Calculated properties

SevenNet-l3i5 (machine-learned potential) run on MnCoNi6 (R-3m, no. 166) finished: unit-cell volume (hexagonal axes) = 263.4 Å³, number of atoms in the cell = 24
DFT (PBE) run on ZrOs (Pm-3m) finished: unit-cell volume = 35.30 Å³, number of formula units Z = 1
PET-MAD-S 1.6+D3(BJ) (machine-learned potential) run on HfSnO4 (Cmmm, no. 65) finished: unit-cell volume (Z = 2) = 147.0 Å³
DFT (r2SCAN) run on YZrIr (P-62m, no. 189) finished: unit-cell volume (Z = 3) = 199.8 Å³, volume per atom = 22.20 Å³
rVV10 run on Hf3SSe2Te3 (P3m1, no. 156) finished: unit-cell volume = 251.1 Å³, number of formula units Z = 1
OFR2 run on Cu2AlSi2 (P-3m1, no. 164) finished: unit-cell volume = 72.59 Å³, number of formula units Z = 1
r2SCAN+U run on CaCr3O(PO4)3 (P2_1/m, no. 11) finished: unit-cell volume (Z = 2) = 467.2 Å³
DFT (PBE) run on Ca3GeS (Pm-3m, no. 221) finished: unit-cell volume = 145.2 Å³, number of formula units Z = 1
PET-OMat-S (machine-learned potential) run on ordered NiGe0.5Si0.5 (Pmm2, no. 25) finished: unit-cell volume = 54.74 Å³, number of atoms in the cell = 4
BLYP run on MgGa2S4 (C2/c) finished: unit-cell volume = 1931 Å³, number of atoms in the cell = 84
hybrid DFT (HSE06) run on YFe2CoC (P4/mmm, no. 123) finished: unit-cell volume (Z = 1) = 69.33 Å³
vdW-DF2 run on CaB3O3(OH)5·4H2O (P21/c) finished: unit-cell volume = 1032 Å³, number of formula units Z = 4